DFT results

Within PBE+D3, α-cristobalite silica in P4_12_12, #92 is found to have a unit cell volume of 154.8 Å³, a number of formula units Z of 4 and a volume per atom of 12.90 Å³.